Calculated properties

RbLi2BrCl2 (Immm) (-0.8% uniaxial strain along [010]) was studied in LDA, where its calculated smallest valence-to-conduction band gap at the same k-point equals 4.867 eV.